DFT results

At the r2SCAN+DMFT at 600 K with a fixed double counting, paramagnetic level, tetragonal Ca$_{3}$Mn$_{8}$NaSi$_{8}$ (P4/mmm) (double counting: fixed, bands: r2scan, kelvin: 600) shows a largest instantaneous local magnetic moment along one axis from DMFT of 2.33 μ_B.